Calculated properties

[hybrid DFT (HSE06)] Ca3LaFe4C4 (I4mm): formation enthalpy = 0.34 eV per atom